1. CeO2(111) [Fm-3m] on a BP(111)B [F-43m] substrate: r²SCAN+rVV10 ideal work of separation 1.10 J m⁻²
2. Au2O3(010) [Fdd2] on a RbCaF3(110) [Pm-3m] substrate: r²SCAN+rVV10 ideal work of separation 1.49 J m⁻², shortest interatomic distance across the interface 2.01 angstrom, interface dipole 1.28 eV
3. Sr2NBr(10-14) [R-3m] on a CuInSe2(110) [I-42d] substrate, coincidence cell 2: r²SCAN+rVV10 ideal work of separation 0.811 J m⁻², shortest interatomic distance across the interface 1.94 angstrom, interface dipole -2.33 eV
4. P63/m Si3N4(10-10) on C2/m MnPS3(001): r²SCAN+rVV10 ideal work of separation 0.476 J m⁻², shortest interatomic distance across the interface 2.46 angstrom, interface dipole 1.19 eV